Simulation summary

Sc₄Ni₃Au (space group No. 166) | r²SCAN | states at the Fermi level per eV per atom of its element (Sc 3d): 0.56 | states at the Fermi level per eV per atom of its element (Ni 3d): 0.45 | states at the Fermi level per eV per atom of its element (Au 5d): 0.080
alpha-NaFeO2-type KBiS₂, T = 300 K | r²SCAN+rVV10 | frequency below which heat is carried (50%): 56 cm-1 | frequency below which heat is carried (90%): 139 cm-1
LaYBi₂ (space group No. 166), (101̄0) plane strained biaxially by +1% | rev-vdW-DF2 | density of states within about 0.2 eV of the Fermi level: 0.151 states/eV per atom | mean Fermi velocity: 5.390 10⁵ m/s
Yb₂WO₆ (space group No. 13) | r²SCAN shifted to the HSE06 gap | refractive index at long wavelengths: 2.00 | electronic permittivity: 3.99 | refractive index at 589 nm: 2.03 | birefringence at long wavelengths: 0.073 | birefringence at 589 nm: 0.078 | Abbe number: 49